First-principles data

Measurements on GaAs (F-43m) find a defect level above the valence band of 0.37 eV (for Fe, deep acceptor, one of two Fe levels) and a defect level below the conduction band of 0.85 eV (for Fe, 218 K, acceptor, substitutional, DLOS). At the r2SCAN with HSE06 band edges level, Fe on Ga's site in zinc-blende GaAs (F-43m) shows a transition level above valence band (0/-1) of 0.65 eV and a transition level below conduction band (0/-1) of 0.70 eV.
According to r2SCAN+rVV10, orthorhombic Ba$_{2}$MnAlTe$_{5}$ (Cmc2$_{1}$) has a site moments (Mn) of 4.19 μB.
At the DFT (r2SCAN) level, ZnCrIrO6 (P42nm) shows a bulk modulus of 206 GPa.
At the r2SCAN+rVV10 level, the (130) surface of LiScAu (Cmcm) shows a work function of 3.76 eV.
At the r2SCAN+rVV10 level, tetragonal CsSrBr$_{2}$Cl (P4/mmm) shows an electron density of states mass of 0.38 m_e, an effective density of conduction states at 300 K of 5.9e+18 per cm³, a distance to the next conduction band of 0.58 eV, a hole mass of 2.0 m_e, a hole density of states mass of 3.7 m_e and an effective density of valence states at 300 K of 1.8e+20 per cm³.
According to rigid-ion Morse (force field), orthorhombic ordered Sn$_{0.5}$Si$_{0.5}$O$_{2}$ (Cmmm) has a volume of 10.1 Å³/atom.
At the r2SCAN+rVV10, for the best-conducting or the mean polarisation level, rhombohedral Hg$_{2}$ZrTe$_{2}$ (R3m) (remark: above a zero of ε1 at 0.54 eV that is too damped to count) shows an energy of the lowest plasmon for the best-conducting or the mean polarisation of 14.85 eV.
At the DFT (r2SCAN) level, orthorhombic ordered Ta$_{0.25}$Nb$_{0.75}$Mo$_{2}$ (Immm) shows a states at the Fermi level of 0.43 per eV per atom.